According to r2SCAN, CaFeSi$_{3}$ (I4mm) has an average Bader volume of Ca of 12.5 Å3, an average Bader volume of Fe of 15.3 Å3 and an average Bader volume of Si of 17.4 Å3. At the r2SCAN level, KGe$_{3}$TaO$_{9}$ (P$\bar{6}$c2) shows an average Bader volume of K of 22.1 Å3, an average Bader volume of Ge of 7.9 Å3, an average Bader volume of Ta of 8.9 Å3 and an average Bader volume of O of 16.9 Å3.